crystal; space group; theory; unit cell volume (8 atoms) [Å³]
orthorhombic S (sulphur); Cmcm, orthorhombic; HSE06+D3; 206.3